crystal & symmetry & theory & result \\
\hline
rhombohedral Mg$_2$Cd$_3$S$_5$ & R$\bar{3}$m & DFT (r2SCAN) & unit cell volume (hexagonal axes) 578.0 Å³; number of formula units Z 3 \\
hexagonal Pt$_4$GeSi & P$\bar{6}$m2 & PET-OMat-S (machine-learned potential) & unit cell volume 93.57 Å³; number of formula units Z 1 \\
tetragonal LiLaSb$_2$ & P4/nmm & DFT (r2SCAN) & unit cell volume (8 atoms) 215.4 Å³ \\
hexagonal Y$_7$Pt$_3$ & P6$_3$mc & DFT (r2SCAN) & conventional cell volume 539.2 Å³; number of atoms in the cell 20 \\
monoclinic Y$_8$InGa$_3$O$_2$ & Pm & SevenNet-l3i5 (machine-learned potential) & cell volume V 358.9 Å³; number of formula units Z 1 \\
cubic Ni$_3$Ga$_7$ & Im$\bar{3}$m & DFT (r2SCAN) & cell volume V (40 atoms) 584.4 Å³ \\
SrY3Si4 & P21/m & DFT (r2SCAN) & volume of the unit cell (Z = 2) 367.8 Å³ \\
orthorhombic Lu$_3$Ir$_2$Si$_3$ & Cmcm & r2SCAN+rVV10 & unit cell volume (32 atoms) 567.4 Å³ \\
LiGaS2 & Pna21 & DFT (r2SCAN) & unit-cell volume 321.1 Å³; number of atoms in the cell 16 \\
Li4TiAl2 & I4/mmm & DFT (r2SCAN) & volume of the conventional unit cell (Z = 2) 242.9 Å³ \\
monoclinic InGaSb$_2$Se$_2$ & Pm & HSE06+D3(BJ) & cell volume (6 atoms) 176.5 Å³; volume per atom 29.41 Å³ \\
trigonal Mg$_3$SiGe$_2$N$_6$ & P31c & DFT (PBEsol) & unit cell volume (24 atoms) 278.1 Å³ \\
SrCuMnSe3 & P21/m & SevenNet-l3i5 (machine-learned potential) & unit cell volume 273.7 Å³; number of atoms in the cell 12 \\
AuCd₄CuLi₂ & R3m & DFT (PBE) & unit cell volume (hexagonal axes, Z = 3) 430.7 Å³ \\
orthorhombic V$_2$O$_5$ & Pmmn & PET-OMAD-S+D3(BJ) (machine-learned potential) & unit cell volume (14 atoms) 170.0 Å³ \\
rhombohedral MoNbV$_2$C$_3$ & R3m & hybrid DFT (HSE06) & unit cell volume (hexagonal axes, 21 atoms) 221.6 Å³ \\